{"formula": "SnPd₅", "sg": "No. 67", "xc": "DFT-PBEsol", "unit cell volume (24 atoms) [Å³]": 366.8, "volume per atom [Å³]": 15.28}
{"formula": "Ga₃In₃P₂SbAs₃", "sg": "No. 1", "xc": "DFT-PBEsol", "unit-cell volume (12 atoms) [Å³]": 304.5}